Simulation summary

Ni2PtCo in P2/m by PBE -> unit cell volume 49.21 Å³, number of atoms in the cell 4, volume per atom 12.30 Å³
PtCs2C2 in P-3m1 by PBE -> unit cell volume 150.3 Å³, number of atoms in the cell 5
InCu2Mg in P4/mmm by rev-vdW-DF2 -> unit cell volume (Z = 1) 64.21 Å³
OsNi3MgLi3O8 in P2 by r2SCAN+U -> unit cell volume 147.4 Å³, number of atoms in the cell 16
Ca3V2O8 (calcium orthovanadate) in C2/m by r²SCAN -> unit cell volume 337.8 Å³, number of formula units Z 2
IrMoNbZr in F-43m by r²SCAN -> unit cell volume 273.0 Å³, number of formula units Z 4
IrBa4Se6 in R-3c by MACE-MPA-0 (machine-learned potential) -> unit cell volume (hexagonal axes, Z = 6) 2099 Å³
Co2Ti3Si3 in Cmcm by HSE06 -> unit cell volume 423.4 Å³, number of atoms in the cell 32